First-principles data

| formula | space group | theory | excess of the smallest direct bandgap over the fundamental bandgap at the DD-r2SCANH level [eV] |
|---|---|---|---|
| TlCs₂As₃P₄ | No. 36 | DD-r2SCANH with spin-orbit coupling | 0.24 |